Computed values

According to PBEsol, In4Sb3As (P-43m) has a unit-cell volume of 264.0 Å³ and a number of atoms in the cell of 8.

At the PET-MAD-S 1.6 (machine-learned potential) level, Zr2HfY3P6 (C2/m) shows a unit cell volume of 489.9 Å³ and a number of formula units Z of 2.

At the PET-OMat-S (machine-learned potential) level, CuV2C (R-3m) shows a unit cell volume (hexagonal axes, 12 atoms) of 138.8 Å³.

According to PET-OMat-S (machine-learned potential), VZrTi2Ge2 (P-4m2) has a conventional cell volume (6 atoms) of 101.5 Å³ and a volume per atom of 16.92 Å³.

According to r²SCAN+rVV10, Bi2FeHo6 (P-62m) has a conventional cell volume (Z = 1) of 243.3 Å³.

According to r2SCAN, Hg2CdLa3 (P-3m1) has a conventional cell volume (Z = 1) of 178.9 Å³.

According to LDA, IrPdGeSi (Pm) has a cell volume of 117.3 Å³, a number of atoms in the cell of 8 and a volume per atom of 14.66 Å³.

According to r2SCAN, Fe2PdPt (I-4m2) has a volume of the conventional unit cell (Z = 2) of 110.8 Å³.

At the mBEEF level, Ti3TaNb2W3Al3 (Imm2) shows a volume of the conventional unit cell (24 atoms) of 384.4 Å³ and a volume per atom of 16.02 Å³.

According to LAK, TiHfSi2O8 (Immm) has a unit-cell volume of 233.5 Å³ and a number of formula units Z of 2.

At the PBEsol level, AlAu2Zr (Fm-3m) shows a unit cell volume of 283.6 Å³ and a number of formula units Z of 4.

At the r²SCAN+rVV10 level, InAgAsO5 (C2/m) shows a volume of the unit cell of 449.9 Å³, a number of formula units Z of 4 and a volume per atom of 14.06 Å³.

At the r²SCAN+rVV10 level, Os2ErHoB4 (P21/m) shows a volume of the conventional unit cell (16 atoms) of 193.9 Å³.

According to PET-OMat-S (machine-learned potential), Au8Rh (I4/mmm) has a unit cell volume (Z = 2) of 314.7 Å³.

According to r²SCAN+D4, alpha-HIO3 has a conventional cell volume (20 atoms) of 244.0 Å³.

According to LDA, wurtzite MgTe has a unit cell volume of 128.8 Å³ and a number of atoms in the cell of 4.